{"compound": "lanthanum rhodium germanide (La8RhGe5)", "space_group": "I-4", "method": "r²SCAN", "shear modulus [GPa]": 24, "Young's modulus [GPa]": 63}
{"compound": "vanadium chromium germanide (VCr2Ge)", "space_group": "Ama2", "method": "r²SCAN", "remark": "metallic, and in good metals electrons carry most of the heat", "bulk over shear modulus": 0.98, "longitudinal sound speed [km/s]": 6.14, "transverse sound speed [km/s]": 4.04, "mean sound speed [km/s]": 4.42, "Debye temperature [K]": 566, "minimum lattice thermal conductivity [W/(m K)]": 1.5}
{"compound": "monoclinic Cu2SnS3", "method": "r2SCAN + SOC", "remark": "The undoped crystal's own electrons and holes change the coefficient by 10 μV/K or more up to 10¹⁹ per cm³ at 300 K, up to 10²⁰ at 600 K and up to 10²⁰ at 900 K, and the second set's often at heavier doping and lower temperature too. Those values, of which some even have their sign reversed, hang on the gap, and on giving electrons and holes the same relaxation time. r2SCAN usually makes a gap too narrow. HSE06 gives these bands a gap of 0.57 eV", "undoped Seebeck coefficient (300 K) [μV/K]": -24, "undoped Seebeck coefficient (600 K) [μV/K]": -18, "undoped Seebeck coefficient (900 K) [μV/K]": -22}
{"compound": "Hf-Fe-Ir compound Hf3FeIr2", "space_group": "Cmmm", "method": "r²SCAN", "electrons per atom (filled shells, Hf 5d)": 3.0, "band centre from the Fermi level (filled shells, Hf 5d) [eV]": -3.21, "electrons per atom (filled shells, Fe 3d)": 6.9, "band centre from the Fermi level (filled shells, Fe 3d) [eV]": -1.82, "electrons per atom (filled shells, Ir 5d)": 7.9, "band centre from the Fermi level (filled shells, Ir 5d) [eV]": -3.73}
{"compound": "rubidium yttrium neptunium selenide (Rb3Y2NpSe6)", "space_group": "C2/m", "method": "r2SCAN+rVV10", "electrons per atom (filled shells, Rb 4p)": 6.0, "band centre from the valence band top (filled shells, Rb 4p) [eV]": -11.55, "electrons per atom (filled shells, Y 4d)": 1.7, "electrons per atom (filled shells, Np 6d)": 1.9, "electrons per atom (filled shells, Np 5f)": 4.2, "band centre from the valence band top (filled shells, Np 5f) [eV]": -0.32}
{"compound": "copper yttrium nitride (CuY3N)", "space_group": "Pm-3m", "method": "HSEsol", "density of states within about 0.2 eV of the Fermi level [states/eV per atom]": 1.161, "elastic constant C11 [GPa]": 87.42, "elastic constant C12 [GPa]": 92.89, "elastic constant C44 [GPa]": 30.14}
{"compound": "C3H6N8", "space_group": "P-1", "method": "r2SCAN+rVV10", "theoretical least direct gap [eV]": 4.35}
{"compound": "TlSb2O4Br", "space_group": "P4/mmm", "method": "r2SCAN+D4", "median energy of the optical transitions [eV]": 5.788}
{"compound": "calcium aluminum oxide (CaAl2O4)", "space_group": "P2_1/m", "method": "r²SCAN", "elastic constant (C11) [GPa]": 435, "elastic constant (C12) [GPa]": 92.0, "elastic constant (C13) [GPa]": 42.6, "elastic constant (C22) [GPa]": 286, "elastic constant (C23) [GPa]": 110, "elastic constant (C33) [GPa]": 318}
{"compound": "rubidium indium bromide (RbIn5Br6)", "space_group": "C2/m", "method": "r2SCAN+rVV10", "electron density of states mass [m_e]": 0.50, "effective density of conduction states at 300 K [per cm³]": 8.9e+18, "distance to the next conduction band [eV]": 0.61, "hole mass [m_e]": 0.52, "hole density of states mass [m_e]": 0.58, "effective density of valence states at 300 K [per cm³]": 1.1e+19}
{"compound": "PbSi3C6", "space_group": "Cm", "system": "at 10 GPa", "method": "PET-OMat-S (machine-learned potential)", "remark": "without LO-TO splitting", "highest zone-center phonon [cm⁻¹]": 1078}
{"compound": "Y-V-Ir compound YV2Ir2", "space_group": "I4/mmm", "method": "r²SCAN", "mean Bader basin volume (Y) [Å³]": 15.3, "mean Bader basin volume (V) [Å³]": 10.8, "mean Bader basin volume (Ir) [Å³]": 26.5}
{"compound": "ordered Cd0.2Zn0.8Se", "space_group": "R3m", "system": "F replacing Se (F_Se), site 3a at 0 0 0.64, in the growth that favours it most", "method": "r2SCAN with HSE06 band edges", "remark": "further charges may be stable", "formation energy with Fermi level at valence band top (charge +1) [eV]": -0.48, "formation energy with Fermi level at valence band top (charge -1) [eV]": 1.79}
{"compound": "a-SiO2-Y2O3 (molar ratio 91.9:8.1)", "method": "r²SCAN", "remark": "a learned potential made the glass", "formation energy [eV/atom]": -3.030}
{"compound": "a-Al20La20O60", "system": "Bi replacing La (Bi_La)", "method": "HSE", "remark": "this method missed its lab check; a learned potential made the glass; often inside a band", "standard deviation over sites of the vertical level above valence band (charge +1 to +2) [eV]": 0.15, "standard deviation over sites of the vertical level above valence band (charge 0 to +1) [eV]": 0.07}
{"compound": "hafnium zinc phosphide (Hf4ZnP)", "space_group": "I422", "method": "r²SCAN", "electrons per atom (filled shells, Hf 5d)": 3.2, "band centre from the Fermi level (filled shells, Hf 5d) [eV]": -1.61, "electrons per atom (filled shells, Zn 3d)": 9.9, "band centre from the Fermi level (filled shells, Zn 3d) [eV]": -7.36, "electrons per atom (filled shells, P 3p)": 3.8, "band centre from the Fermi level (filled shells, P 3p) [eV]": -4.21}